First-principles data

Formula	Symmetry	Method	Result
monoclinic Tb2PrK3Te6	C2/m	r2SCAN+rVV10	nearest neighbours (Tb–Te) 3.11 Å; nearest neighbours (Pr–Te) 3.19 Å; nearest neighbours (K–Te) 3.44 Å
monoclinic Sn2ZrCl8	C2/m	r2SCAN+rVV10	nearest neighbours (Zr–Cl) 2.41 Å; nearest neighbours (Sn–Cl) 2.64 Å
triclinic C15H17Br2FeN2O3	P-1	r2SCAN+rVV10	nearest neighbours (Fe–O) 1.90 Å
RbBrF2	P63/mmc	r2SCAN	nearest neighbours (Br–F) 1.98 Å; nearest neighbours (Rb–F) 2.83 Å
trigonal Mn2AtBr3	P-3m1	r2SCAN+U+rVV10	nearest neighbours (Mn–Br) 2.72 Å; nearest neighbours (Mn–At) 2.96 Å
trigonal Cu2Co2Ca3P4	P-3m1	r2SCAN	nearest neighbours (Co–P) 2.17 Å; nearest neighbours (Cu–P) 2.24 Å; nearest neighbours (Ca–P) 2.91 Å
orthorhombic Bi2Sn2La	Cmcm	r2SCAN+rVV10	nearest neighbours (Sn–Bi) 3.26 Å; nearest neighbours (Sn–Sn) 3.30 Å; nearest neighbours (Bi–Bi) 3.31 Å; nearest neighbours (La–Bi) 3.32 Å
tetragonal Rh4Y3B4C3	I4/mmm	r2SCAN	nearest neighbours (B–C) 1.49 Å; nearest neighbours (Rh–B) 2.18 Å; nearest neighbours (Y–C) 2.40 Å
Ga3AlP4	P-43m	r2SCAN	nearest neighbours (Al–P) 2.36 Å; nearest neighbours (Ga–P) 2.36 Å
orthorhombic Zn2La3Si3	Cmcm	r2SCAN	nearest neighbours (Si–Si) 2.35 Å; nearest neighbours (Zn–Si) 2.45 Å; nearest neighbours (La–Si) 3.07 Å; nearest neighbours (La–Zn) 3.15 Å
tetragonal AlCoLiF6	P42nm	r2SCAN+U	nearest neighbours (Al–F) 1.81 Å; nearest neighbours (Li–F) 2.00 Å; nearest neighbours (Co–F) 2.02 Å
monoclinic Ir2Ca2Si	C2/c	r2SCAN	nearest neighbours (Ir–Si) 2.39 Å; nearest neighbours (Ca–Ir) 2.99 Å
trigonal Sn2VTi3N2	P3m1	r2SCAN	nearest neighbours (V–N) 2.05 Å; nearest neighbours (Ti–N) 2.09 Å; nearest neighbours (V–Sn) 2.87 Å; nearest neighbours (Ti–Sn) 2.94 Å
monoclinic BiYNa2S4	P2/m	r2SCAN	nearest neighbours (Y–S) 2.76 Å; nearest neighbours (Bi–S) 2.82 Å; nearest neighbours (Na–S) 2.89 Å
hexagonal Cu3Mg2P	P63/mmc	r2SCAN	nearest neighbours (Cu–P) 2.42 Å; nearest neighbours (Mg–Cu) 2.80 Å
URuS3	Pnma	r2SCAN	nearest neighbours (Ru–S) 2.40 Å; nearest neighbours (U–S) 2.68 Å
tetragonal SnTi5Sb2	I4/mcm	r2SCAN	nearest neighbours (Sn–Sn) 2.71 Å; nearest neighbours (Ti–Ti) 2.71 Å; nearest neighbours (Ti–Sb) 2.77 Å
Mg5VRh6	Cmmm	r2SCAN	nearest neighbours (V–Rh) 2.55 Å; nearest neighbours (Mg–Rh) 2.60 Å
Ca2AgBiSe4	P2/m	r2SCAN+rVV10	nearest neighbours (Bi–Se) 2.92 Å; nearest neighbours (Ag–Se) 2.93 Å; nearest neighbours (Ca–Se) 2.93 Å
orthorhombic NpLiRbO3	Cmcm	r2SCAN	nearest neighbours (Li–O) 1.90 Å; nearest neighbours (Np–O) 2.25 Å; nearest neighbours (Rb–O) 3.03 Å
Sr2ZnGa	Fm-3m	r2SCAN	nearest neighbours (Sr–Ga) 3.36 Å; nearest neighbours (Sr–Zn) 3.36 Å
rhombohedral VTlFr2F6	R-3m	r2SCAN+U	nearest neighbours (V–F) 1.95 Å; nearest neighbours (Tl–F) 2.70 Å; nearest neighbours (Fr–F) 3.30 Å
CdTcO4Cl	C2/m	r2SCAN	nearest neighbours (Tc–O) 1.71 Å; nearest neighbours (Cd–O) 2.30 Å; nearest neighbours (Cd–Cl) 2.52 Å
TbTe	Fm-3m	r2SCAN+rVV10	nearest neighbours (Tb–Te) 3.07 Å
triclinic C9H12N2O3S	P-1	r2SCAN+rVV10	nearest neighbours (O–S) 1.52 Å
tetragonal ordered YSb0.2As0.8	I4/m	r2SCAN+rVV10	nearest neighbours (Y–As) 2.87 Å; nearest neighbours (Y–Sb) 2.95 Å
monoclinic MgTl2Br8	C2/c	r2SCAN+rVV10	nearest neighbours (Tl–Br) 2.53 Å; nearest neighbours (Mg–Br) 2.67 Å
Fe2InI8	Cm	r2SCAN+U+rVV10	nearest neighbours (Fe–I) 2.50 Å; nearest neighbours (In–I) 2.86 Å
orthorhombic BeGdKSe3	Cmcm	r2SCAN+rVV10	nearest neighbours (Be–Se) 2.22 Å; nearest neighbours (Gd–Se) 2.84 Å; nearest neighbours (K–Se) 3.31 Å
tetragonal Sr3Te2S	I4/mmm	r2SCAN+rVV10	nearest neighbours (Sr–S) 3.03 Å; nearest neighbours (Sr–Te) 3.24 Å
tetragonal Zn3TiMg2	P4/mmm	r2SCAN	nearest neighbours (Ti–Zn) 2.71 Å; nearest neighbours (Mg–Zn) 2.81 Å
tetragonal nickel(II) niobate	P42/mnm	r2SCAN+U	nearest neighbours (Nb–O) 1.97 Å; nearest neighbours (Ni–O) 2.07 Å